| compound | space group | method | 50 K vibrational entropy [J/(mol K)] | 100 K vibrational entropy [J/(mol K)] | 200 K vibrational entropy [J/(mol K)] | 298 K vibrational entropy [J/(mol K)] | 600 K vibrational entropy [J/(mol K)] | 1000 K vibrational entropy [J/(mol K)] | experiment |
|---|---|---|---|---|---|---|---|---|---|
| Pb2BiAuTe2S3 | Pmmn | r²SCAN+rVV10 | 89.1 | 188.1 | 321.3 | 406.8 | 560.7 | 674.1 | - |
| CsNa3Li12Ge4O16 | I4/m | DFT-r2SCAN | 43 | 166 | 439 | 677 | 1210 | 1645 | - |
| Al2Se3 | Imm2 | r²SCAN+rVV10 | 20.5 | 55.5 | 114.0 | 156.5 | 238.5 | 301.0 | Al2Se3 (phase not stated): standard entropy 37 cal/(mol K) (298 K) |
| lithium zinc orthogermanate (Li2ZnGeO4) | Pmn2_1 | DFT-r2SCAN | 6.4 | 28.0 | 80.8 | 131.2 | 246.4 | 343.2 | - |
| superfluorous phase B (Mg10Si3O14F4) | - | DFT-r2SCAN | 6 | 56 | 232 | 418 | 859 | 1228 | - |
| Ag2Ni3F8 | C2/m | r²SCAN+U | 39 | 109 | 246 | 351 | 560 | 723 | - |
| rock-salt chromium(III) nitride (CrN) | Fm-3m | DFT-r2SCAN | 0.4 | 3.6 | 15.8 | 28.4 | 57.6 | 81.8 | standard entropy 37.7 J/(mol K) (298 K) |
| SrYAgTe2Se | Cmcm | r²SCAN+rVV10 | 44.4 | 114.0 | 206.4 | 264.0 | 367.2 | 443.4 | - |